[MACE-MPA-0 (machine-learned potential)] Rb₂KAsF₆ in Fm-3m, #225: unit cell volume = 799.6 Å³, number of formula units Z = 4
[PBEsol+U] WMoO6 in Fm-3m: unit-cell volume = 438.0 Å³, number of atoms in the cell = 32, volume per atom = 13.69 Å³
[r2SCAN] FeNi3 in P63/mmc: volume of the conventional unit cell = 86.64 Å³, number of atoms in the cell = 8
[HISS] InCrGaF6 in C2: volume of the unit cell = 307.1 Å³, number of formula units Z = 2
[SevenNet-l3i5 (machine-learned potential)] MgPtZn in Imma: unit cell volume (Z = 4) = 199.5 Å³
[r2SCAN] YRh₅ in P6/mmm, #191: unit cell volume = 99.78 Å³, number of formula units Z = 1, volume per atom = 16.63 Å³
[LDA] fluorite-type SrCl2 in Fm-3m: cell volume (Z = 4) = 314.5 Å³, volume per atom = 26.21 Å³
[PET-OMAD-S (machine-learned potential)] CuZn₂Al in Pmm2, #25: volume of the unit cell (Z = 1) = 54.13 Å³, volume per atom = 13.53 Å³
[r2SCAN] NaSc₂Se₃ in P-3m1, #164: unit cell volume = 132.1 Å³, number of atoms in the cell = 6
[SCAN+rVV10] Hf3Sn in Pm-3n: conventional cell volume = 167.0 Å³, number of formula units Z = 2, volume per atom = 20.87 Å³
[PBEsol] La₃O₄Br in P4/mmm, #123: unit cell volume (8 atoms) = 155.1 Å³
[AM05] Ni₄Al₂BiSb in Pm, #6: cell volume V = 117.5 Å³, number of atoms in the cell = 8
[HSE06] Zr2O in P42/mnm: cell volume V = 94.97 Å³, number of atoms in the cell = 6
[r2SCAN] Sr₆Ag₂Au in P2₁/c, #14: unit cell volume (Z = 2) = 720.2 Å³
[r2SCAN] Hf₃Ti₂Zn in Cmmm, #65: unit-cell volume (12 atoms) = 231.0 Å³
[PET-OMat-S (machine-learned potential)] B2Al4N5As in P3m1: volume of the conventional unit cell (Z = 1) = 134.2 Å³, volume per atom = 11.19 Å³
[r2SCAN] NiCu in Amm2, #38: volume of the unit cell = 131.2 Å³, number of atoms in the cell = 12, volume per atom = 10.93 Å³
[MACE-MPA-0+D3(BJ) (machine-learned potential)] SrCaPCl in P4/mmm, #123: unit-cell volume (Z = 1) = 106.1 Å³
[r2SCAN] CuIn in C2/m: cell volume (20 atoms) = 345.4 Å³
[PBEsol] Ta2Mn in I4/mmm: cell volume V = 91.12 Å³, number of atoms in the cell = 6
[vdW-DF-C09] Au₃NbS₂Se₂ in Cmm2, #35: unit cell volume (Z = 2) = 419.2 Å³
[r2SCAN+rVV10] Mg₂HgZnTe₄ in Pmm2, #25: unit-cell volume = 258.5 Å³, number of formula units Z = 1
[r2SCAN] Zr₄C₃N in Pm-3m, #221: volume of the unit cell (8 atoms) = 102.5 Å³
[AM05] Mg₃TiRh₄ in P4/mmm, #123: unit cell volume (8 atoms) = 115.6 Å³
[MACE-MPA-0 (machine-learned potential)] MgTiO3 in P4mm: unit cell volume = 65.61 Å³, number of formula units Z = 1
[HSE06] Sc₃Pd₂In₄ in P-6, #174: cell volume (Z = 1) = 184.0 Å³
[r2SCAN] CdZn₆Te₇ in R3m, #160: cell volume V (hexagonal axes, Z = 3) = 1238 Å³, volume per atom = 29.48 Å³
[PBEsol] ordered PbSe₀.₅Te₀.₅ in P3m1, #156: volume of the conventional unit cell = 154.0 Å³, number of atoms in the cell = 4, volume per atom = 38.50 Å³
[r2SCAN] Sc₄SnC₂Sb in P-6m2, #187: unit cell volume = 145.0 Å³, number of atoms in the cell = 8, volume per atom = 18.12 Å³
[r2SCAN] rock-salt SnAs in Fm-3m: unit cell volume = 189.9 Å³, number of formula units Z = 4, volume per atom = 23.74 Å³
[revTPSS] Ba₂Al₄Si₃Ge in P-4m2, #115: volume of the conventional unit cell = 216.9 Å³, number of atoms in the cell = 10, volume per atom = 21.69 Å³
[r2SCAN] Ta2AuAl3 in P63/mmc: cell volume V (Z = 2) = 189.1 Å³, volume per atom = 15.76 Å³